Crystal & Symmetry & Method & Result \\
\hline
Ga$_{3}$IrHf$_{2}$ & R-3m & PET-OMat-S (machine-learned potential) & volume of the conventional unit cell (hexagonal axes, Z = 3) 302.5 Å³; volume per atom 16.81 Å³ \\
AgZnMgF$_{5}$ & Cmc2$_{1}$ & DFT-r2SCAN & volume of the conventional unit cell 403.8 Å³; number of formula units Z 4; volume per atom 12.62 Å³ \\
ZrW2C2 & Immm & DFT-HSE06 & volume of the conventional unit cell 132.3 Å³; number of atoms in the cell 10 \\
Ta4Ni2N & Fd-3m & DFT-r2SCAN & volume of the conventional unit cell (Z = 16) 1536 Å³ \\
W3Pt & Pm-3n & DFT-PBEsol & volume of the conventional unit cell (8 atoms) 124.0 Å³ \\
SnMn$_{6}$YSi$_{3}$Ge$_{2}$ & P-6m2 & DFT-PBE & volume of the conventional unit cell 188.6 Å³; number of atoms in the cell 13 \\
Sn$_{4}$SbSe$_{3}$ & Pm-3m & DFT-r2SCAN & volume of the conventional unit cell (Z = 1) 220.4 Å³ \\
Cr$_{3}$GaMn$_{2}$Se$_{8}$ & R-3m & DFT-r2SCAN & volume of the conventional unit cell (hexagonal axes) 914.3 Å³; number of formula units Z 3; volume per atom 21.77 Å³ \\